{"compound": "tetragonal TaRu intermetallic", "space_group": "P4/nmm, tetragonal", "method": "LAK", "unit cell volume (4 atoms) [Å³]": 66.75, "volume per atom [Å³]": 16.69}
{"compound": "GdNi8BeSi4", "space_group": "I4/mcm", "method": "r²SCAN", "unit cell volume (Z = 4) [Å³]": 660.2}
{"compound": "monoclinic Nb6Cr intermetallic", "space_group": "C2/m, monoclinic", "method": "r²SCAN", "unit cell volume (Z = 2) [Å³]": 238.7}
{"compound": "Ag2HfCl6", "space_group": "R-3", "method": "AM05", "unit cell volume (hexagonal axes) [Å³]": 697.6, "number of atoms in the cell": 27}
{"compound": "monoclinic SnGe3Te4", "space_group": "Pm, monoclinic", "method": "rev-vdW-DF2", "unit cell volume [Å³]": 232.6, "number of formula units Z": 1}
{"compound": "tetragonal HoRu2Ge2 (holmium ruthenium germanide)", "space_group": "I4/mmm, tetragonal", "method": "PBE", "unit cell volume (10 atoms) [Å³]": 178.4}
{"compound": "tetragonal YCoGa5 intermetallic", "space_group": "P4/mmm, tetragonal", "method": "r²SCAN", "unit cell volume (Z = 1) [Å³]": 118.5, "volume per atom [Å³]": 16.93}
{"compound": "MgVO3", "space_group": "Cmcm", "method": "PBEsol", "unit cell volume [Å³]": 277.2, "number of atoms in the cell": 20}
{"compound": "monoclinic Lu2TaNbSe8 (lutetium tantalum niobium selenide)", "space_group": "C2, monoclinic", "method": "HSE06", "unit cell volume [Å³]": 580.3, "number of formula units Z": 2, "volume per atom [Å³]": 24.18}
{"compound": "In2Al2S5O", "space_group": "C2", "method": "SevenNet-0 (machine-learned potential)", "unit cell volume [Å³]": 368.7, "number of atoms in the cell": 20}
{"compound": "trigonal tellurium", "space_group": "P3121, trigonal", "method": "PBE", "unit cell volume (3 atoms) [Å³]": 104.1, "volume per atom [Å³]": 34.69}
{"compound": "orthorhombic RbZn2Sb2 (rubidium zinc antimonide)", "space_group": "Pnma, orthorhombic", "method": "r²SCAN", "unit cell volume [Å³]": 564.8, "number of formula units Z": 4, "volume per atom [Å³]": 28.24}
{"compound": "triclinic Sb2SnTe3Se2", "space_group": "P1, triclinic", "method": "rev-vdW-DF2", "unit cell volume (8 atoms) [Å³]": 277.0, "volume per atom [Å³]": 34.63}
{"compound": "tetragonal SrVP2 (strontium vanadium phosphide)", "space_group": "I4/mmm, tetragonal", "method": "PBEsol", "unit cell volume (16 atoms) [Å³]": 302.5}
{"compound": "NaGeTaO5", "space_group": "C2/c", "method": "r²SCAN", "unit cell volume [Å³]": 411.2, "number of atoms in the cell": 32}
{"compound": "tetragonal In2CuNiCo2Zr2", "space_group": "P-4m2, tetragonal", "method": "r²SCAN", "unit cell volume (8 atoms) [Å³]": 126.1}